LiNb18Ga11 [C2], dilute Li solute; r²SCAN (remark: with the Li on Nb); dopant solution energy: 0.96 eV; dopant solution enthalpy ΔH<sub>sol</sub> at the solid solubility limit: 1.35 eV; solute misfit volume ΔV: -0.1 Å3; vacancy–solute binding energy E<sub>b</sub>: 0.54 eV